First-principles data

| Compound | Space group | System | Theory | Remark | Surface energy [J/m2] |
|---|---|---|---|---|---|
| Sc3P2Te(0001) slab | P63/mmc | - | r2SCAN | - | 1.01 |
| K2CoCl4 (dipotassium tetrachlorocobaltate) | P21/c | (010) surface, outermost layer Cl, subsurface KCl | r2SCAN+U+rVV10 | - | 0.31 |
| HfTa3N6 | P21/m | (10-1) surface | r2SCAN | - | 2.00 |
| NaHS (sodium sulfhydrate) | R3m | (11-20) surface, 15.5-Å-thick slab | PBEsol | - | 0.27 |
| TaNb6Al(110) slab | Pm-3 | - | r2SCAN | - | 2.56 |
| ordered Cd0.6Zn0.4Se0.2Te0.8(11-20) slab | R3m | 6.6-Å-thick slab | HSE06 | - | 0.26 |
| Mg2Cr2O7(110) slab | C2/m | 14.8-Å-thick slab | HSEsol | doubtful: it includes the strain energy of another functional's geometry | 0.27 |
| BaNi2V2O8 (barium nickel vanadate) | R-3 | (01-15) surface, outermost layer O, subsurface 2 O | r2SCAN+U | - | 0.80 |
| Ti5ZnGa3(0001) slab | P63/mcm | - | r2SCAN | - | 1.90 |
| MgAlBO4(111) slab | Pnma | - | r2SCAN+rVV10 | - | 1.92 |
| RuSe2 (ruthenium diselenide) | Pa-3 | (111) surface, outermost layer 3 Se, subsurface Se | r2SCAN | - | 1.49 |
| beta1-NiZn(001) slab | - | outermost layer half a layer of Zn, subsurface Ni | r2SCAN | - | 2.11 |
| Pd3Se2 | Cmcm | (100) surface, 5.4 Å film | HSE06 | doubtful: it includes the strain energy of another functional's geometry | 0.48 |
| Pd2Ag7 | P-31m | (0001) surface, 6.9 Å film | r2SCAN | - | 0.95 |
| CaPdSn(201) slab | Pnma | - | r2SCAN | - | 0.96 |
| Ho3As5O12(21-31) slab | R3 | - | r2SCAN | - | 0.80 |
| TiTaNb(100) slab | I4mm | 4.9-Å-thick slab | r2SCAN | - | 2.13 |
| Sc4ZrN5 | Immm | (010) surface, ending in Sc4ZrN5 over Sc4ZrN5 | r2SCAN | - | 1.44 |
| olivine-type magnesium thioaluminate(110) slab | - | outermost layer AlS4, subsurface Mg | r2SCAN | - | 0.83 |
| ordered InSb0.5As0.5(112) slab | P-4m2 | outermost layer In2SbAs, subsurface In2SbAs | r2SCAN+rVV10 | - | 0.58 |
| SrCdBi2 | I4/mmm | (103) surface | r2SCAN+rVV10 | - | 0.61 |
| LiSnBr3 | R3c | (11-20) surface, 14.4 Å film | r2SCAN | doubtful: it includes the strain energy of another functional's geometry | 0.16 |
| MgZrN2(101) slab | I41/amd | 16.0-Å-thick slab | r2SCAN | - | 1.64 |
| ordered Cu2Cd0.5Zn0.5GeO4(010) slab | P2 | - | r2SCAN | - | 0.76 |